Q: What does LDA give for Ti2W in #164?
A: The unit-cell volume (3 atoms) is 46.11 Å³.

Q: What does MACE-MPA-0 (machine-learned potential) give for Sc6YInO12 in #148?
A: The unit cell volume (hexagonal axes) is 770.4 Å³ and the number of atoms in the cell is 60.